Calculated properties

Crystal  Symmetry  Case  Functional  Result
rhombohedral O<sub>2</sub>PbV  R-3m  -  DFT (PBEsol)  DOS within ~0.2 eV of E<sub>F</sub> 0.992 states/eV per atom; Fermi-surface average of v<sub>F</sub> 2.117 10⁵ m/s; DOS spin polarization near E<sub>F</sub> 90.34 %; maximum spin magnetic moment on a single atom 1.477 Bohr magnetons
tetragonal SrAg2GeSi(1 0 0) slab  I4mm  8.7 Å slab  hybrid DFT (HSE06)  DOS within ~0.2 eV of E<sub>F</sub> 0.246 states/eV per atom